{"compound": "triclinic copper(II) orthophosphate (Cu3(PO4)2)", "space_group": "No. 2", "method": "DFT (r2SCAN)", "mean Bader charge (Cu) [e]": 1.29, "mean Bader charge (P) [e]": 3.87, "mean Bader charge (O) [e]": -1.45}
{"compound": "double perovskite Ba2CaTeO6(1 0 0)", "system": "top layer O, then 2 Ba, from the bulk band edges", "method": "DFT (r2SCAN)", "surface ionization energy [eV]": 4.68}
{"compound": "trigonal Fe5 Si1", "space_group": "No. 164", "method": "DFT (r2SCAN)", "bulk modulus [GPa]": 175}
{"compound": "KYS2", "space_group": "R-3m", "system": "electrons", "method": "HSE06+SOC", "Seebeck coefficient at 900 K (doping 1e+18 per cm³) [μV/K]": -682, "Seebeck coefficient at 900 K (doping 1e+19 per cm³) [μV/K]": -484, "Seebeck coefficient at 900 K (doping 1e+20 per cm³) [μV/K]": -289, "Seebeck coefficient at 900 K (doping 1e+21 per cm³) [μV/K]": -119}
{"compound": "Ba2CN2H2", "space_group": "P-3m1", "method": "hybrid DFT (HSE06)", "volume [Å³/atom]": 20.5}
{"compound": "Cs2PbCl6", "space_group": "Fm-3m", "method": "r2SCAN+rVV10", "mean Bader charge (Cs) [e]": 0.88, "mean Bader charge (Pb) [e]": 1.74, "mean Bader charge (Cl) [e]": -0.58}
{"compound": "Fm-3m Au(111) on P21/c Ba2TiO4(10-1)", "method": "r2SCAN+rVV10", "remark": "this method failed a lab check: work of separation", "work of separation [J/m²]": 0.871}
{"compound": "orthorhombic Li1 P3 Si2", "space_group": "No. 44", "system": "+0.75% shear strain between [001] and [100]", "method": "hybrid DFT (HSE06)", "lowest optical phonon at the zone centre (negative if imaginary) [cm⁻¹]": 103.3}
{"compound": "EuMnOS", "space_group": "P63mc", "method": "DFT (r2SCAN)", "largest spin moment within a sphere [μB]": 6.58, "best other order less best altermagnet [meV per magnetic atom]": -38}
{"compound": "Zn2CrF6", "space_group": "P21/c", "method": "r2SCAN+U", "elastic constant (C46) [GPa]": 2.1}
{"compound": "tetragonal As4 Cd2 Ge1 Sn1", "space_group": "No. 82", "method": "HSE06+SOC", "undoped conductivity over relaxation time (300 K) [×10¹⁸ per Ω m s]": 0.00037, "undoped conductivity over relaxation time (600 K) [×10¹⁸ per Ω m s]": 0.052, "undoped conductivity over relaxation time (900 K) [×10¹⁸ per Ω m s]": 0.34}
{"compound": "orthorhombic Pd3 Y3 Zn1", "space_group": "No. 63", "method": "DFT (r2SCAN)", "states at the Fermi level per eV per atom of its element (Y 4d)": 0.90, "states at the Fermi level per eV per atom of its element (Pd 4d)": 0.16, "states at the Fermi level per eV per atom of its element (Zn 3d)": 0.007}